Computed values

[SevenNet-0 (machine-learned potential)] wolframite-type TaScO₄: cell volume V (12 atoms) = 144.0 Å³
[r2SCAN] orthorhombic Sn₄B₂O₁₁ (space group Pnc2): unit-cell volume (34 atoms) = 391.3 Å³
[PBEsol] orthorhombic Sn₂CdCaO₆ (space group Imm2): conventional cell volume = 248.1 Å³, number of atoms in the cell = 20
[CHGNet 0.3.0 (machine-learned potential)] tetragonal TiS (space group I4₁md): unit cell volume = 118.9 Å³, number of formula units Z = 4
[rVV10] tetragonal CuSn₃O₄ (space group P4mm): unit-cell volume (8 atoms) = 138.5 Å³
[r²SCAN+D3(BJ)-ATM] tetragonal Zn₂CdMgS₄ (space group I-42m): unit cell volume = 342.9 Å³, number of formula units Z = 2, volume per atom = 21.43 Å³
[r2SCAN] Mo4CH2 (space group Pbam): cell volume V = 144.1 Å³, number of formula units Z = 2, volume per atom = 10.29 Å³
[r2SCAN] cubic UNaF₆ (space group Fm-3m): unit cell volume = 660.5 Å³, number of formula units Z = 4, volume per atom = 20.64 Å³
[PET-MAD-S 1.6+D3(BJ) (machine-learned potential)] monoclinic HfSiO₄ (space group P2₁/c): volume of the unit cell (Z = 2) = 118.5 Å³, volume per atom = 9.875 Å³
[r²SCANh] PbCuO2Br (space group Cmcm): unit-cell volume (20 atoms) = 380.8 Å³, volume per atom = 19.04 Å³
[HSE06] Cd5S2Se2Te (space group R3m): unit-cell volume (hexagonal axes) = 684.9 Å³, number of formula units Z = 3
[optB88-vdW] tetragonal BaNaSeF (space group P4/nmm): conventional cell volume = 195.1 Å³, number of atoms in the cell = 8
[EAM (force field)] hcp Ag: volume of the unit cell = 34.43 Å³, number of atoms in the cell = 2
[r2SCAN] orthorhombic ZnCaK₄Se₄ (space group I222): unit cell volume (20 atoms) = 644.2 Å³
[PET-OMAD-S (machine-learned potential)] hexagonal PbTaS₂ (space group P6₃/mmc): volume of the conventional unit cell = 170.1 Å³, number of atoms in the cell = 8
[PBEsol] monoclinic AgLi₃Sr₃BaAs₄ (space group Cm): cell volume (Z = 2) = 577.1 Å³
[PET-OMat-S (machine-learned potential)] hexagonal Ni₆Ge₂Si (space group P-6): volume of the conventional unit cell (Z = 1) = 105.1 Å³, volume per atom = 11.68 Å³
[PET-OMat-S (machine-learned potential)] orthorhombic SnAgCuAu (space group Ama2): volume of the conventional unit cell = 290.2 Å³, number of atoms in the cell = 16
[LDA] CdAsI (space group P21/m): cell volume = 185.5 Å³, number of formula units Z = 2, volume per atom = 30.91 Å³
[r2SCAN] triclinic Rh₅CoTa₄ (space group P-1): unit cell volume = 150.1 Å³, number of formula units Z = 1, volume per atom = 15.01 Å³
[PBEsol] anatase TiO₂ (space group I4₁/amd): conventional cell volume (Z = 4) = 136.2 Å³
[PET-OMATPES (a learned potential that was trained on r²SCAN), at its own relaxed structure and not DFT's] D022 TaAl3 (space group I4/mmm): unit cell volume = 124.9 Å³, number of atoms in the cell = 8
[PBEsol] KCoF3 (space group P4/mmm): unit-cell volume = 65.08 Å³, number of formula units Z = 1, volume per atom = 13.02 Å³
[RPBE] rock-salt LaP: volume of the conventional unit cell (Z = 4) = 227.7 Å³, volume per atom = 28.46 Å³
[PET-OMat-S+D3(BJ) (machine-learned potential)] trigonal ordered Rb₀.₅Li₂.₅Bi (space group P3m1): cell volume V = 204.0 Å³, number of atoms in the cell = 8
[r²SCAN+U] NaSrTiOsO6 (space group C2/m): unit cell volume (Z = 4) = 466.8 Å³, volume per atom = 11.67 Å³
[r2SCAN] SrCaNi2O6 (space group P3m1): cell volume V (10 atoms) = 116.6 Å³
[r2SCAN] Ag2SiSe3 (space group Cmc21): cell volume V = 593.8 Å³, number of formula units Z = 4
[r2SCAN] monoclinic Cu₃Pt₂Ir₂ (space group C2/m): unit cell volume = 190.0 Å³, number of atoms in the cell = 14, volume per atom = 13.57 Å³
[r²SCAN+U] triclinic La₇Ni₈ScO₃₂ (space group P1): unit cell volume (Z = 1) = 605.3 Å³
[r2SCAN] trigonal Al₈Sc₃La (space group P3m1): volume of the conventional unit cell (Z = 1) = 230.2 Å³
[HSE06] orthorhombic PdTa₃ (space group Cmmm): unit cell volume = 136.9 Å³, number of atoms in the cell = 8, volume per atom = 17.11 Å³